| compound | space group | case | measured | functional | result |
|---|---|---|---|---|---|
| h-boron nitride | - | at 300 K | thermal conductivity 20 W/(m K) (α (hexagonal), ceramic) | r2SCAN+rVV10 | lattice heat conductivity 200 W/m·K; lattice thermal conductivity without isotope scattering 250 W/m·K; lattice thermal conductivity at a grain size of 100 nm 110 W/m·K; lattice thermal diffusivity 110 mm²/s; CV/V 1.85 MJ/(m³ K); heat-capacity-weighted phonon–phonon linewidth in per cent of frequency 0.46 |
| Ca4Al3Si | Pmm2 | - | - | r2SCAN | ρλ product along the least favorable axis 35.5 ×10⁻¹⁶ Ω m² |